Simulation summary

| Compound | Space group | Method | Remark | Energy of mixing ΔE$_{mix}$ (reference states: Cu$_{2}$O and Ag$_{2}$O, both in space group Pn-3m) [meV per atom] |
|---|---|---|---|---|
| CuAgO | #67 | GGA-PBEsol | doubtful: the cell and its end members may not have kept one structure | -28.09 |